When tetragonal MgTi4Co5 (space group P4/mmm) is calculated with DFT-r2SCAN (remark: the magnetic order is undecided), the total magnetic moment is 3.25 μB per formula unit.

We ran DFT-r2SCAN on monoclinic Li2SiAs2 (space group C2/c) and found that its magnetic moment per formula unit is 0.00 μB.

We ran DFT-r2SCAN on Gd2Be3W2O12 (space group I41/acd) (remark: the magnetic order is undecided) and found that its net magnetic moment is 0.00 μB/formula unit.

When orthorhombic TaNb2W2 (space group Cmcm) is calculated with DFT-r2SCAN, the total spin moment is 0.00 μB/formula unit.

When Rb2CoPdCl6 (space group R-3m) is calculated with r2SCAN+U, the net moment is 1.0 μB/formula unit.

We ran DFT-r2SCAN on cubic MgMoFe4 (space group F-43m) and found that its magnetic moment is 7.83 μB per formula unit.

When monoclinic C6N4 (tetracyanoethylene) (space group P21/c) is calculated with r2SCAN+D4, the total magnetic moment per formula unit is 0.00 μB.

We ran DFT-PBEsol on orthorhombic VCo5Ga6 (space group Immm) (remark: another spin order may be lower) and found that its total spin moment is 2.99 μB per formula unit.

When trigonal Fe3GaSi2 (space group P-3m1) is calculated with DFT-PBEsol, the net magnetisation is 0.00 μB per formula unit.

We ran DFT-HSE06 on monoclinic Ce4N2Se3 (space group C2/c) and found that its total spin moment per formula unit is 4.00 μB.

When hexagonal CsNdS2 (space group P63/mmc) is calculated with SOGGA (remark: other calculations of this phase find no net moment), the net magnetic moment is 3.0 μB per formula unit.

We ran HSEsol on orthorhombic BiSc15Mo8O48 (space group Fmm2) and found that its total spin moment per formula unit is 0.00 μB.

We ran r2SCAN+D3(BJ) on monoclinic CdCuVO4 (space group Cm) (remark: another spin order may be lower) and found that its total spin moment per formula unit is 1.18 μB.

We ran DFT-r2SCAN on KEuHfNbO6 (space group F-43m) (remark: another spin order may be lower) and found that its total spin moment is 6.99 μB per formula unit.

We ran DFT (LDA) on orthorhombic Mn3In2Si (space group Cmmm) (remark: doubtful: the cells may differ in a second way, such as a distortion that only some of them made, so their differences needn't come from the stated change; another spin order may be lower) and found that its net magnetic moment is 7.87 μB/formula unit.

When trigonal LaIrI (space group P-3m1) is calculated with DFT-PBE, the magnetic moment is 0.00 μB per formula unit.

We ran r2SCAN+rVV10 on cubic CsCu3Se3 (space group Pm-3n) and found that its total spin moment is 0.00 μB/formula unit.

We ran DFT-r2SCAN on trigonal Rb2Mo3Se7 (space group P321) and found that its magnetic moment per formula unit is 0.00 μB.

When hexagonal RaGe3 (space group P63/mmc) is calculated with DFT-r2SCAN, the net moment per formula unit is 0.00 μB.

We ran DFT (LDA) on tetragonal ZrNi4Sb2 (space group P42/mnm) and found that its net moment per formula unit is 0.00 μB.

We ran r2SCANh on perovskite YGaO3 (space group Pnma) and found that its total magnetic moment per formula unit is 0.00 Bohr magnetons.

We ran WC on rhombohedral Lu3Fe2Co6Ni (space group R-3m) (remark: another spin order may be lower) and found that its magnetic moment is 11.9 μB per formula unit.

We ran DFT-HSE06 on cubic RuFe (space group Pm-3m) (remark: other calculations of this phase find no net moment) and found that its total magnetic moment is 4.13 μB per formula unit.

When triclinic MgMoO4·H2O (space group P-1) is calculated with DFT-r2SCAN, the net magnetisation is 0.00 μB per formula unit.

When Ti3BiH (space group Pm-3m) is calculated with DFT-r2SCAN, the net moment is 0.00 μB/formula unit.

When trigonal CeU2O6 (space group P-3m1) is calculated with r2SCAN+U (remark: the magnetic order is undecided), the total magnetic moment is 4.00 μB/formula unit.

We ran DFT-r2SCAN on rhombohedral Sr4PdO6 (space group R-3c) and found that its net magnetic moment is 0.00 μB per formula unit.

When trigonal BiNi2F9 (space group P321) is calculated with DFT-r2SCAN (remark: another spin order may be lower), the magnetic moment is 2.00 μB per formula unit.

We ran DFT-PBEsol on trigonal SrCrF6 (space group P312) (remark: another spin order may be lower) and found that its total magnetic moment per formula unit is 2.0 Bohr magnetons.

When KCr2SbO6 (space group P63/m) is calculated with DFT-r2SCAN, the magnetic moment per formula unit is 0.00 μB.

We ran PBE+U on monoclinic V2O3F (space group C2/m) and found that its magnetic moment is 3.0 μB/formula unit.

When hexagonal Ba5Ga5Sb (space group P-6m2) is calculated with DFT-r2SCAN, the magnetic moment is 0.00 μB/formula unit.